{"formula": "Ta3Te2Se4", "sg": "P3m1", "xc": "r2SCAN+rVV10", "distance to the convex hull [meV atom⁻¹]": 46, "E_coh [eV/atom]": 5.26, "total density of states (TDOS) at EF [per eV per atom]": 0.42, "Sommerfeld parameter γ from the bare DOS at EF [mJ/(mol K²)]": 9.00, "crystal density [g/cm3]": 8.30, "SOC-corrected formation energy [eV/atom]": -0.725}
{"formula": "hexagonal Zn₆RhTi", "sg": "No. 187", "xc": "r2SCAN", "distance to the convex hull [meV atom⁻¹]": 86, "E_coh [eV/atom]": 2.60, "total density of states (TDOS) at EF [per eV per atom]": 0.38, "Sommerfeld parameter γ from the bare DOS at EF [mJ/(mol K²)]": 7.20, "crystal density [g/cm3]": 8.08}
{"formula": "HfIr6Ga5", "sg": "Immm", "xc": "r2SCAN", "distance to the convex hull [meV atom⁻¹]": 53, "E_coh [eV/atom]": 5.85, "total density of states (TDOS) at EF [per eV per atom]": 0.26, "Sommerfeld parameter γ from the bare DOS at EF [mJ/(mol K²)]": 7.3, "crystal density [g/cm3]": 16.09, "SOC-corrected formation energy [eV/atom]": -0.551}
{"formula": "monoclinic ZnNi₂Sc₂", "sg": "No. 15", "xc": "r2SCAN", "distance to the convex hull [meV atom⁻¹]": 23, "E_coh [eV/atom]": 4.24, "total density of states (TDOS) at EF [per eV per atom]": 0.64, "Sommerfeld parameter γ from the bare DOS at EF [mJ/(mol K²)]": 7.50, "crystal density [g/cm3]": 5.77}
{"formula": "orthorhombic Pt₃PdEu₄", "sg": "No. 25", "xc": "r2SCAN", "distance to the convex hull [meV atom⁻¹]": 1, "E_coh [eV/atom]": 4.70, "total density of states (TDOS) at EF [per eV per atom]": 1.21, "Sommerfeld parameter γ from the bare DOS at EF [mJ/(mol K²)]": 22.80, "crystal density [g/cm3]": 11.08, "SOC-corrected formation energy [eV/atom]": -0.941}
{"formula": "triclinic Pt₂Ni₄Ge", "sg": "No. 1", "xc": "r2SCAN", "distance to the convex hull [meV atom⁻¹]": 86, "E_coh [eV/atom]": 4.96, "total density of states (TDOS) at EF [per eV per atom]": 0.94, "Sommerfeld parameter γ from the bare DOS at EF [mJ/(mol K²)]": 15.61, "crystal density [g/cm3]": 13.21, "SOC-corrected formation energy [eV/atom]": -0.119}
{"formula": "monoclinic AcCI", "sg": "No. 12", "xc": "r2SCAN+rVV10", "distance to the convex hull [meV atom⁻¹]": 0.0, "E_coh [eV/atom]": 5.38, "total density of states (TDOS) at EF [per eV per atom]": 0.29, "Sommerfeld parameter γ from the bare DOS at EF [mJ/(mol K²)]": 2.07, "crystal density [g/cm3]": 6.56, "SOC-corrected formation energy [eV/atom]": -1.031}
{"formula": "tetragonal Al₂Cu₄Sr", "sg": "No. 140", "xc": "r2SCAN", "distance to the convex hull [meV atom⁻¹]": 25, "E_coh [eV/atom]": 3.75, "total density of states (TDOS) at EF [per eV per atom]": 0.42, "Sommerfeld parameter γ from the bare DOS at EF [mJ/(mol K²)]": 6.86, "crystal density [g/cm3]": 5.76}
{"formula": "CaPd4Zn8", "sg": "I4/mmm", "xc": "r2SCAN", "distance to the convex hull [meV atom⁻¹]": 43, "E_coh [eV/atom]": 2.78, "total density of states (TDOS) at EF [per eV per atom]": 0.39, "Sommerfeld parameter γ from the bare DOS at EF [mJ/(mol K²)]": 11.8, "crystal density [g/cm3]": 7.99}
{"formula": "tetragonal RhCo₂FeN", "sg": "No. 123", "xc": "r2SCAN", "distance to the convex hull [meV atom⁻¹]": 56, "E_coh [eV/atom]": 4.92, "total density of states (TDOS) at EF [per eV per atom]": 0.60, "Sommerfeld parameter γ from the bare DOS at EF [mJ/(mol K²)]": 7.10, "crystal density [g/cm3]": 8.88}
{"formula": "orthorhombic ZnNa₂F₅", "sg": "No. 71", "xc": "r2SCAN", "distance to the convex hull [meV atom⁻¹]": 19, "E_coh [eV/atom]": 3.47, "total density of states (TDOS) at EF [per eV per atom]": 0.24, "Sommerfeld parameter γ from the bare DOS at EF [mJ/(mol K²)]": 4.56, "crystal density [g/cm3]": 3.30}
{"formula": "cubic Ni₆Y₁₂Te", "sg": "No. 204", "xc": "r2SCAN", "distance to the convex hull [meV atom⁻¹]": 13, "E_coh [eV/atom]": 4.60, "total density of states (TDOS) at EF [per eV per atom]": 0.91, "Sommerfeld parameter γ from the bare DOS at EF [mJ/(mol K²)]": 40.7, "crystal density [g/cm3]": 5.50, "SOC-corrected formation energy [eV/atom]": -0.403}
{"formula": "orthorhombic PdIrCe₂Ge₄", "sg": "No. 38", "xc": "r2SCAN", "distance to the convex hull [meV atom⁻¹]": 16, "E_coh [eV/atom]": 5.17, "total density of states (TDOS) at EF [per eV per atom]": 0.62, "Sommerfeld parameter γ from the bare DOS at EF [mJ/(mol K²)]": 11.68, "crystal density [g/cm3]": 8.82, "SOC-corrected formation energy [eV/atom]": -0.827}
{"formula": "orthorhombic InFe₂La₆", "sg": "No. 71", "xc": "r2SCAN", "distance to the convex hull [meV atom⁻¹]": 102, "E_coh [eV/atom]": 4.00, "total density of states (TDOS) at EF [per eV per atom]": 0.83, "Sommerfeld parameter γ from the bare DOS at EF [mJ/(mol K²)]": 17.64, "crystal density [g/cm3]": 6.39}
{"formula": "tetragonal Pd₁₂P₅", "sg": "No. 87", "xc": "r2SCAN", "distance to the convex hull [meV atom⁻¹]": 65, "E_coh [eV/atom]": 4.33, "total density of states (TDOS) at EF [per eV per atom]": 0.45, "Sommerfeld parameter γ from the bare DOS at EF [mJ/(mol K²)]": 18.0, "crystal density [g/cm3]": 9.56}
{"formula": "tetragonal PtPdRhTa", "sg": "No. 119", "xc": "r2SCAN", "distance to the convex hull [meV atom⁻¹]": 39, "E_coh [eV/atom]": 6.42, "total density of states (TDOS) at EF [per eV per atom]": 0.55, "Sommerfeld parameter γ from the bare DOS at EF [mJ/(mol K²)]": 5.20, "crystal density [g/cm3]": 16.09, "SOC-corrected formation energy [eV/atom]": -0.628}
{"formula": "tetragonal Zn₂Pd₆Ni", "sg": "No. 136", "xc": "r2SCAN", "distance to the convex hull [meV atom⁻¹]": 13, "E_coh [eV/atom]": 3.89, "total density of states (TDOS) at EF [per eV per atom]": 0.39, "Sommerfeld parameter γ from the bare DOS at EF [mJ/(mol K²)]": 8.28, "crystal density [g/cm3]": 10.81}
{"formula": "hexagonal Au₆Y₂Si₃", "sg": "No. 189", "xc": "r2SCAN", "distance to the convex hull [meV atom⁻¹]": 0.0, "E_coh [eV/atom]": 4.47, "total density of states (TDOS) at EF [per eV per atom]": 0.35, "Sommerfeld parameter γ from the bare DOS at EF [mJ/(mol K²)]": 9.2, "crystal density [g/cm3]": 11.25, "SOC-corrected formation energy [eV/atom]": -0.611}
{"formula": "TaRhTe4", "sg": "Pmn21", "xc": "r2SCAN+rVV10", "distance to the convex hull [meV atom⁻¹]": 0.0, "E_coh [eV/atom]": 4.50, "total density of states (TDOS) at EF [per eV per atom]": 0.13, "Sommerfeld parameter γ from the bare DOS at EF [mJ/(mol K²)]": 1.86, "crystal density [g/cm3]": 8.27, "SOC-corrected formation energy [eV/atom]": -0.469}
{"formula": "tetragonal Ga₅HfSc₂", "sg": "No. 107", "xc": "r2SCAN", "distance to the convex hull [meV atom⁻¹]": 70, "E_coh [eV/atom]": 4.13, "total density of states (TDOS) at EF [per eV per atom]": 0.38, "Sommerfeld parameter γ from the bare DOS at EF [mJ/(mol K²)]": 7.20, "crystal density [g/cm3]": 7.17, "SOC-corrected formation energy [eV/atom]": -0.550}
{"formula": "tetragonal Ga₂Ag₂Y", "sg": "No. 129", "xc": "r2SCAN", "distance to the convex hull [meV atom⁻¹]": 115, "E_coh [eV/atom]": 3.46, "total density of states (TDOS) at EF [per eV per atom]": 0.47, "Sommerfeld parameter γ from the bare DOS at EF [mJ/(mol K²)]": 5.50, "crystal density [g/cm3]": 7.50}
{"formula": "orthorhombic InCa₇N₄", "sg": "No. 55", "xc": "r2SCAN", "distance to the convex hull [meV atom⁻¹]": 9, "E_coh [eV/atom]": 3.92, "total density of states (TDOS) at EF [per eV per atom]": 0.11, "Sommerfeld parameter γ from the bare DOS at EF [mJ/(mol K²)]": 3.1, "crystal density [g/cm3]": 2.99}
{"formula": "tetragonal ThSbNSe₂", "sg": "No. 129", "xc": "r2SCAN+rVV10", "distance to the convex hull [meV atom⁻¹]": 0.0, "E_coh [eV/atom]": 5.13, "total density of states (TDOS) at EF [per eV per atom]": 0.005, "Sommerfeld parameter γ from the bare DOS at EF [mJ/(mol K²)]": 0.055, "crystal density [g/cm3]": 7.32, "SOC-corrected formation energy [eV/atom]": -1.261}
{"formula": "orthorhombic AlNbTa₁₄", "sg": "No. 65", "xc": "r2SCAN", "distance to the convex hull [meV atom⁻¹]": 39, "E_coh [eV/atom]": 7.62, "total density of states (TDOS) at EF [per eV per atom]": 1.10, "Sommerfeld parameter γ from the bare DOS at EF [mJ/(mol K²)]": 41.4, "crystal density [g/cm3]": 15.4, "SOC-corrected formation energy [eV/atom]": -0.034}
{"formula": "tetragonal AuMg₄Sc₅", "sg": "No. 123", "xc": "r2SCAN", "distance to the convex hull [meV atom⁻¹]": 32, "E_coh [eV/atom]": 3.25, "total density of states (TDOS) at EF [per eV per atom]": 0.76, "Sommerfeld parameter γ from the bare DOS at EF [mJ/(mol K²)]": 17.9, "crystal density [g/cm3]": 3.86, "SOC-corrected formation energy [eV/atom]": -0.217}
{"formula": "orthorhombic Nb₂TiGe₆", "sg": "No. 21", "xc": "r2SCAN", "distance to the convex hull [meV atom⁻¹]": 10, "E_coh [eV/atom]": 4.90, "total density of states (TDOS) at EF [per eV per atom]": 0.23, "Sommerfeld parameter γ from the bare DOS at EF [mJ/(mol K²)]": 4.95, "crystal density [g/cm3]": 7.71}
{"formula": "tetragonal IrRuYbSi₂", "sg": "No. 119", "xc": "r2SCAN", "distance to the convex hull [meV atom⁻¹]": 0.0, "E_coh [eV/atom]": 5.97, "total density of states (TDOS) at EF [per eV per atom]": 0.82, "Sommerfeld parameter γ from the bare DOS at EF [mJ/(mol K²)]": 9.65, "crystal density [g/cm3]": 10.57, "SOC-corrected formation energy [eV/atom]": -1.023}
{"formula": "MgRu4Sb12", "sg": "Im-3", "xc": "r2SCAN", "distance to the convex hull [meV atom⁻¹]": 101, "E_coh [eV/atom]": 3.53, "total density of states (TDOS) at EF [per eV per atom]": 0.84, "Sommerfeld parameter γ from the bare DOS at EF [mJ/(mol K²)]": 33.5, "crystal density [g/cm3]": 7.72, "SOC-corrected formation energy [eV/atom]": -0.151}
{"formula": "monoclinic PuCd₂K₂Te₄", "sg": "No. 12", "xc": "r2SCAN+rVV10", "distance to the convex hull [meV atom⁻¹]": 67, "E_coh [eV/atom]": 3.01, "total density of states (TDOS) at EF [per eV per atom]": 0.29, "Sommerfeld parameter γ from the bare DOS at EF [mJ/(mol K²)]": 6.21, "crystal density [g/cm3]": 5.69, "SOC-corrected formation energy [eV/atom]": -0.951}
{"formula": "YMoFe11", "sg": "Imm2", "xc": "r2SCAN", "distance to the convex hull [meV atom⁻¹]": 55, "E_coh [eV/atom]": 4.65, "total density of states (TDOS) at EF [per eV per atom]": 0.65, "Sommerfeld parameter γ from the bare DOS at EF [mJ/(mol K²)]": 19.8, "crystal density [g/cm3]": 7.63}
{"formula": "Ba2Zn4InGa3", "sg": "P-4m2", "xc": "r2SCAN", "distance to the convex hull [meV atom⁻¹]": 43, "E_coh [eV/atom]": 2.47, "total density of states (TDOS) at EF [per eV per atom]": 0.44, "Sommerfeld parameter γ from the bare DOS at EF [mJ/(mol K²)]": 10.3, "crystal density [g/cm3]": 6.27}
{"formula": "tetragonal Ru₂NiW", "sg": "No. 123", "xc": "r2SCAN", "distance to the convex hull [meV atom⁻¹]": 29, "E_coh [eV/atom]": 6.33, "total density of states (TDOS) at EF [per eV per atom]": 0.49, "Sommerfeld parameter γ from the bare DOS at EF [mJ/(mol K²)]": 4.64, "crystal density [g/cm3]": 13.89, "SOC-corrected formation energy [eV/atom]": -0.023}